CS₂ (P4₂/mnm) | r2SCAN+rVV10 | unit cell volume (6 atoms) 158.0 Å³
YAsTe (Pnma) | r²SCAN | cell volume V 307.9 Å³ | number of atoms in the cell 12 | volume per atom 25.66 Å³
CrIr₂Rh (P4/mmm) | PET-OMat-S (machine-learned potential) | conventional cell volume 55.19 Å³ | number of atoms in the cell 4
Ge₂HoNaTe₄ (Pbam) | r2SCAN+rVV10 | conventional cell volume (16 atoms) 476.3 Å³
hexagonal B₂Hf | GGA-PBEsol | cell volume 29.20 Å³ | number of atoms in the cell 3
CuTe₄Y₅ (I4/m) | r2SCAN+rVV10 | unit cell volume 560.6 Å³ | number of formula units Z 2 | volume per atom 28.03 Å³
CdGeP₂ chalcopyrite | HSE06 | conventional cell volume (Z = 4) 359.7 Å³
Ni14CuSi (Amm2) | r²SCAN | unit-cell volume 338.2 Å³ | number of formula units Z 2
Al₂MgTe₄ (I4̄) | r2SCAN+rVV10 | volume of the unit cell (14 atoms) 450.7 Å³ | volume per atom 32.19 Å³
Au₃Pd₄Sc (I4/mmm) | r²SCAN | volume of the conventional unit cell (16 atoms) 260.3 Å³ | volume per atom 16.27 Å³
face-centered cubic Au | EAM (force field) | volume of the conventional unit cell (4 atoms) 67.42 Å³ | volume per atom 16.86 Å³
GaAl6P7 (I-4m2) | PET-OMat-S (machine-learned potential) | unit cell volume (Z = 2) 584.8 Å³ | volume per atom 20.89 Å³
hexagonal CsF₃Mn (P6₃/mmc) | r2SCAN+U | unit cell volume 509.4 Å³ | number of atoms in the cell 30
Ag₂H (P3̄m1) | PET-MAD-S 1.6 (machine-learned potential) | unit cell volume 37.67 Å³ | number of formula units Z 1
AgAlZn₂ (Pmm2) | r²SCAN | cell volume V 61.32 Å³ | number of atoms in the cell 4
Pt5Sn (P63/mcm) | r²SCAN | unit cell volume 191.8 Å³ | number of atoms in the cell 12
BiK₂Tl (Pbcm) | r2SCAN+rVV10 | conventional cell volume 600.5 Å³ | number of formula units Z 4 | volume per atom 37.53 Å³
CN₃TaZr₃ (P4/mmm) | r²SCAN | volume of the conventional unit cell 94.80 Å³ | number of atoms in the cell 8 | volume per atom 11.85 Å³
BrCNaSr₂ (P4mm) | GGA-PBE | conventional cell volume 154.4 Å³ | number of atoms in the cell 5 | volume per atom 30.88 Å³
AgMg₅ (P6̄2m) | rVV10 | cell volume V (6 atoms) 124.8 Å³
C₆Ge₂Si₃Sn (P1) | r²SCAN | conventional cell volume (12 atoms) 146.0 Å³ | volume per atom 12.16 Å³
HfN₆Nb₅ (P6̄m2) | PET-MAD-S 1.6 (machine-learned potential) | unit cell volume 130.0 Å³ | number of atoms in the cell 12 | volume per atom 10.83 Å³
Be₂CuPt (P2₁) | r²SCAN | cell volume 87.28 Å³ | number of atoms in the cell 8 | volume per atom 10.91 Å³
O₁₃Pb₄Sb₃Zr (R3m) | r²SCAN | volume of the conventional unit cell (hexagonal axes) 912.2 Å³ | number of formula units Z 3
N₃Nb₂S₃Sc₄ (C2/c) | r²SCAN | unit-cell volume (Z = 4) 668.6 Å³ | volume per atom 13.93 Å³
C₂TaW (R3̄m) | PET-OMAD-S (machine-learned potential) | volume of the conventional unit cell (hexagonal axes) 127.1 Å³ | number of formula units Z 3
InGa2PAs2 (Cm) | GGA-PBEsol | unit-cell volume 281.6 Å³ | number of formula units Z 2
RbCl3 (Pnma) | r2SCAN+rVV10 | unit-cell volume 464.0 Å³ | number of atoms in the cell 16
Mg3Pd2PtGa3 (P-62m) | AM05 (remark: doubtful: it relaxed to a cell whose proportions differ from the given one's by over 8%) | unit cell volume (Z = 1) 146.1 Å³
ringwoodite (Mg₂O₄Si) | r2SCAN+rVV10 | unit-cell volume 520.8 Å³ | number of atoms in the cell 56
rock-salt SYb | r2SCAN, at 300 K with vibrations | unit-cell volume (Z = 4) 174.1 Å³ | volume per atom 21.76 Å³
Ag₂NaSb (Fm3̄m) | GGA-PBEsol | cell volume V 319.6 Å³ | number of atoms in the cell 16